Computed values

When Ti3WMo2B4 (Amm2) (double counting: fixed, bands: pbesol, kelvin: 600) is calculated with PBEsol+DMFT at 600 K with a fixed double counting, paramagnetic, the gap in the paramagnetic DMFT spectral function is 0.0 eV, the DMFT mass enhancement is 1.10, the γ per formula unit (DMFT) is 6.3 mJ/(mol K²), the largest dynamically screened local magnetic moment along a single axis in the paramagnetic phase (DMFT) is 0.10 μ_B and the largest DMFT instantaneous local moment m_inst along the spin quantisation axis is 1.72 μ_B. We ran PBEsol+DMFT at 600 K, paramagnetic on the manganese vanadium nitride MnV₁₁N₆ (Cm) (double counting: following, bands: pbesol, kelvin: 600) and found that its gap in the paramagnetic DMFT spectral function is 0.0 eV, its DMFT persistent local moment is 1.86 μ_B and its DMFT local moment μ_loc (instantaneous) is 2.66 μ_B. We ran r2SCAN+DMFT at 600 K with a fixed double counting, paramagnetic on the scandium gallium vanadium nitride Sc₂GaVN₂ (P6₃/mmc) (double counting: fixed, bands: r2scan, kelvin: 600) and found that its gap in the paramagnetic DMFT spectral function is 0.0 eV, its largest dynamically screened local magnetic moment along a single axis in the paramagnetic phase (DMFT) is 0.69 μ_B and its largest DMFT instantaneous local moment m_inst along the spin quantisation axis is 1.91 μ_B. When the yttrium iron boride YFe₂B₂ (I4/mmm) (double counting: fixed, bands: pbesol, kelvin: 600) is calculated with PBEsol+DMFT at 600 K with a fixed double counting, paramagnetic, the gap in the paramagnetic DMFT spectral function is 0.0 eV, the DMFT mass enhancement is 1.56, the γ per formula unit (DMFT) is 23.3 mJ/(mol K²), the largest dynamically screened local magnetic moment along a single axis in the paramagnetic phase (DMFT) is 0.44 μ_B and the largest DMFT instantaneous local moment m_inst along the spin quantisation axis is 1.75 μ_B. When the Lu-Co-Al compound Lu₂Co₃Al (R3̄m) is calculated with PBEsol+DMFT at 600 K with a fixed double counting, paramagnetic, the gap in the paramagnetic DMFT spectral function is 0.0 eV, the DMFT mass enhancement is 1.74, the γ per formula unit (DMFT) is 44.2 mJ/(mol K²), the DMFT local moment μ_loc (instantaneous) is 1.507 μ_B and the DMFT persistent local moment is 0.51 μ_B. We ran PBEsol+DMFT at 600 K with a fixed double counting, paramagnetic on the Nb-Al compound NbAl₁₂ (Im3̄) and found that its gap in the paramagnetic DMFT spectral function is 0.0 eV, its DMFT mass enhancement is 1.04, its γ per formula unit (DMFT) is 18.1 mJ/(mol K²), its largest DMFT instantaneous local moment m_inst along the spin quantisation axis is 1.74 μ_B and its largest dynamically screened local magnetic moment along a single axis in the paramagnetic phase (DMFT) is 0.18 μ_B.